Simulation summary

Crystal & Case & Theory & Total magnetization for charge state q = -2 [μ_B] \\
\hline
baddeleyite-type hafnium(IV) oxide & Lu–Al complex ($\mathrm{Lu_{Hf}}$–$\mathrm{Al_{Hf}}$) & hybrid DFT (HSE06) & 0 \\